Computed values

Within r2SCAN+rVV10, PSiF7 [P-1] is found to have a unit cell volume of 245.5 Å³ and a number of atoms in the cell of 18.
diniobium pentoxide (Nb2O5) [I4/mmm] was studied in PBE, where its unit cell volume (14 atoms) equals 265.4 Å³.
AlB2-type erbium disilicide was studied in r²SCAN, where its unit cell volume equals 55.47 Å³, its number of atoms in the cell equals 3 and its volume per atom equals 18.49 Å³.
Pb5SnSe6 [P4/mmm] was studied in optPBE-vdW, where its unit cell volume equals 361.6 Å³ and its number of atoms in the cell equals 12.
Within PBE, LiPTe2 [R3m] is found to have a unit cell volume (hexagonal axes) of 364.4 Å³ and a number of atoms in the cell of 12.
Within r²SCAN, BaNiSi [Pnma] is found to have a unit cell volume (Z = 4) of 306.6 Å³.
orthorhombic perovskite ScVO3 was studied in MACE-MPA-0 (machine-learned potential), where its unit cell volume equals 215.7 Å³ and its number of formula units Z equals 4.
Within PET-OMat-S (machine-learned potential), Ti4WC4 [I4/m] is found to have a unit cell volume (18 atoms) of 201.9 Å³ and a volume per atom of 11.22 Å³.
LiC3 [P6/mmm] was studied in r²SCAN, where its unit cell volume (Z = 2) equals 59.20 Å³.
Within r2SCAN+rVV10, SiAsTe3 [P2/m] is found to have a unit cell volume (Z = 2) of 357.9 Å³ and a volume per atom of 35.79 Å³.
Al7P6As [R3m] was studied in PBEsol, where its unit cell volume (hexagonal axes, Z = 3) equals 873.0 Å³.
Within r²SCAN, TlCuZrN2 [P-4m2] is found to have a unit cell volume (5 atoms) of 90.57 Å³ and a volume per atom of 18.11 Å³.
Within LDA, Ba3Be3AsP2H3 [R3] is found to have a unit cell volume (hexagonal axes, Z = 3) of 602.5 Å³.
CsAlSO [Imma] was studied in LDA, where its unit cell volume equals 371.0 Å³ and its number of atoms in the cell equals 16.
Within rev-vdW-DF2, Ta3Te2 [I4/mmm] is found to have a unit cell volume of 223.5 Å³ and a number of formula units Z of 2.
Within SevenNet-0+D3(BJ) (machine-learned potential), Ba4CaO5 [I4/mmm] is found to have a unit cell volume of 401.7 Å³, a number of formula units Z of 2 and a volume per atom of 20.09 Å³.
RuIrGe2 [P4/mmm] was studied in MACE-MPA-0 (machine-learned potential), where its unit cell volume (4 atoms) equals 56.91 Å³.
nickel disulphide (NiS2) [P63mc] was studied in HSE06+D3(BJ), where its unit cell volume (Z = 2) equals 91.87 Å³.
CuMg30NiO32 [P4/mmm] was studied in r2SCAN+U, where its unit cell volume (64 atoms) equals 594.6 Å³ and its volume per atom equals 9.290 Å³.
Li3MgCd4 [P-4m2] was studied in PBEsol, where its unit cell volume equals 147.8 Å³ and its number of atoms in the cell equals 8.
PdZn5 [P-62m] was studied in r2SCAN+D3(BJ)-ATM, where its unit cell volume (Z = 1) equals 82.56 Å³.
H2CdF4 [C2/m] was studied in r2SCAN+D3(BJ) (remark: doubtful), where its unit cell volume (Z = 2) equals 147.5 Å³.
Within r2SCAN+D3(BJ), Janus SnSSe [P3m1] is found to have a unit cell volume (Z = 1) of 73.87 Å³ and a volume per atom of 24.62 Å³.
ScSbO4 [I41md] was studied in r2SCAN+rVV10, where its unit cell volume equals 282.5 Å³ and its number of atoms in the cell equals 24.